Computed values

| Compound | Symmetry | Functional | Remark | Result |
|---|---|---|---|---|
| Ba3PuSe7 | Imm2 | r²SCAN+rVV10 | - | magnetic moment 4.00 μB/formula unit |
| ScAl3C3 | P63/mmc | r²SCANh | - | total spin moment 0.00 μB/formula unit |
| ZrTeO4 | P2/c | r²SCAN | - | magnetic moment 0.00 μB per formula unit |
| C5H2N3Cl | P1 | PBE+D3 | - | total spin moment 0.00 μB/formula unit |
| RbAmO2F2 | R-3m | HSE12s | another spin order may be lower | total magnetic moment 4.00 μB/formula unit |
| Rb2V2Br5Cl | Amm2 | HSE03 | not the ground state | magnetic moment 6.0 μB/formula unit |
| NbNiAl | Amm2 | r²SCAN | the magnetic order is undecided | magnetic moment per formula unit 0.65 μB |
| SrLa2Ga2 | P4/mbm | r²SCAN | - | total spin moment 0.00 μB/formula unit |
| WMo3Se2S6 | P3m1 | HSE06+D3 | - | magnetic moment 0.00 μB/formula unit |
| Fe3GaAl2 | P4/mmm | HSE06 | doubtful: it relaxed to a cell whose proportions differ from the given one's by over 8%; other calculations of this phase find no net moment | total magnetic moment 8.08 μB per formula unit |
| C18H16N4S2 | P21/c | HSE06+D3 | - | magnetic moment per formula unit 0.00 μB |
| U3Co2Si7 | Cmmm | r²SCAN | - | magnetic moment 0.00 μB per formula unit |